Computed values

| Compound | Symmetry | Method | Conduction-electron mean free path at 300 K calculated with r2SCAN plus any correction for spin-orbit interaction [nm] | r2SCAN electron-phonon resistivity at 300 K, SOC-corrected where applicable [μΩ·cm] |
|---|---|---|---|---|
| KCa3Pd8 | R3m | phonons alone in r2SCAN, at 300 K | 10.9 | 22.09 |
| Zr4SiN2 | Cmcm | phonons alone in r2SCAN, at 300 K | 3.6 | 67.60 |
| Na4F | R-3m | phonons alone in r2SCAN, at 300 K | 42.4 | 4.32 |